Compound & Symmetry & Theory & Remark & Bulk-to-shear modulus ratio & P-wave velocity V$_P$ [km s⁻¹] & Transverse acoustic velocity [km s⁻¹] & Average sound velocity [km s⁻¹] & Θ$_D$ [K] & κ$_{ph}$,min [W/(m K)] & experiment \\
\hline
Ba3SrMg2Te2O12 & R3m & r2SCAN & - & 1.55 & 6.18 & 3.64 & 4.03 & 508 & 1.3 & - \\
monoclinic SrSb$_3$Se$_6$ & P2$_1$/m, No. 11 & r2SCAN+rVV10 & metallic, and in good metals electrons carry most of the heat & 2.34 & 3.08 & 1.60 & 1.79 & 176 & 0.38 & - \\
tetragonal Ti$_2$CoPdCu$_2$Al$_2$ & P$\bar{4}$m2, No. 115 & r2SCAN & metallic, and in good metals electrons carry most of the heat & 2.27 & 6.09 & 3.21 & 3.59 & 448 & 1.2 & - \\
orthorhombic Nb$_3$Mo$_2$Ir & Cmmm, No. 65 & r2SCAN & metallic, and in good metals electrons carry most of the heat & 2.40 & 5.81 & 3.01 & 3.37 & 394 & 1.0 & - \\
rhombohedral Ni$_3$Sn$_2$ & R$\bar{3}$m, No. 166 & r2SCAN & metallic, and in good metals electrons carry most of the heat & 2.24 & 4.85 & 2.57 & 2.87 & 343 & 0.90 & - \\
rhombohedral ZnSe & R3m, No. 160 & r2SCAN & - & 2.19 & 4.46 & 2.38 & 2.65 & 279 & 0.64 & ZnSe (F-43m): longitudinal speed of sound 4.37 km/s, transverse speed of sound 2.46 km/s, Debye temperature 270 K (calorimetric, T to 0 limit, from fit to heat capacity data) \\
monoclinic Rb$_3$Ta$_2$AsS$_{11}$ & Cc, No. 9 & r2SCAN+rVV10 & - & 1.75 & 3.01 & 1.72 & 1.91 & 192 & 0.41 & - \\
SrPdGa2 & Cmcm & r2SCAN & metallic, and in good metals electrons carry most of the heat & 2.35 & 3.76 & 1.96 & 2.19 & 234 & 0.55 & - \\
monoclinic Cu$_2$Au$_6$Ge & C2/m, No. 12 & r2SCAN & metallic, and in good metals electrons carry most of the heat & 7.24 & 3.18 & 1.09 & 1.24 & 145 & 0.46 & - \\
hexagonal TmRhSn & P$\bar{6}$2m, No. 189 & r2SCAN & metallic, and in good metals electrons carry most of the heat & 2.54 & 4.17 & 2.12 & 2.37 & 259 & 0.63 & - \\
tetragonal SrRuAsF & P4/nmm, No. 129 & r2SCAN & metallic, and in good metals electrons carry most of the heat & 1.86 & 4.74 & 2.65 & 2.95 & 333 & 0.80 & - \\
triclinic Rb$_2$(C$_6$HO$_4$Cl$_2$)$_2$(C$_6$H$_2$O$_4$Cl$_2$)·6H$_2$O & P$\bar{1}$, No. 2 & r2SCAN+rVV10 & - & 2.01 & 4.09 & 2.23 & 2.49 & 331 & 0.95 & - \\
monoclinic Ba$_2$Ni$_4$CuSi$_4$ & C2/m, No. 12 & r2SCAN & metallic, and in good metals electrons carry most of the heat & 2.15 & 4.62 & 2.48 & 2.77 & 312 & 0.76 & - \\
monoclinic La$_4$Sb$_2$AsTe & P2/m, No. 10 & r2SCAN+rVV10 & metallic, and in good metals electrons carry most of the heat & 1.75 & 4.18 & 2.38 & 2.64 & 245 & 0.48 & - \\
tetragonal La$_2$Au$_3$Zn$_4$In & P$\bar{4}$m2, No. 115 & r2SCAN & metallic, and in good metals electrons carry most of the heat & 4.42 & 3.44 & 1.43 & 1.62 & 175 & 0.46 & - \\
tetragonal Sr$_2$CuAu$_4$Al$_3$ & P$\bar{4}$m2, No. 115 & r2SCAN & metallic, and in good metals electrons carry most of the heat & 4.32 & 3.50 & 1.47 & 1.66 & 180 & 0.47 & - \\
rhombohedral Sr$_3$Ni$_2$Rh$_7$ & R$\bar{3}$m, No. 166 & r2SCAN & metallic, and in good metals electrons carry most of the heat & 2.62 & 4.71 & 2.37 & 2.66 & 304 & 0.78 & - \\
tetragonal Zr$_6$MoPd & I4/mmm, No. 139 & r2SCAN & metallic, and in good metals electrons carry most of the heat & 2.65 & 4.73 & 2.37 & 2.66 & 288 & 0.70 & - \\
monoclinic ZrAgZn$_{11}$ & C2/m, No. 12 & r2SCAN & metallic, and in good metals electrons carry most of the heat & 1.77 & 4.89 & 2.78 & 3.09 & 373 & 0.96 & - \\
orthorhombic ScZrB$_4$ & Immm, No. 71 & r2SCAN & metallic, and in good metals electrons carry most of the heat & 0.98 & 10.3 & 6.79 & 7.44 & 1022 & 2.8 & - \\
monoclinic Ba$_2$IrAu & P2$_1$/m, No. 11 & r2SCAN & metallic, and in good metals electrons carry most of the heat & 2.40 & 2.64 & 1.37 & 1.53 & 143 & 0.29 & - \\
trigonal PbFeIO$_6$ & P312, No. 149 & r2SCAN & - & 2.40 & 4.95 & 2.56 & 2.87 & 353 & 0.96 & - \\
rhombohedral TmMo$_6$Se$_8$ & R$\bar{3}$, No. 148 & r2SCAN & metallic, and in good metals electrons carry most of the heat & 2.13 & 4.22 & 2.27 & 2.53 & 276 & 0.65 & - \\
tetragonal WPt$_3$Zn$_2$ & P4/mmm, No. 123 & r2SCAN & metallic, and in good metals electrons carry most of the heat & 2.38 & 4.49 & 2.33 & 2.61 & 318 & 0.85 & - \\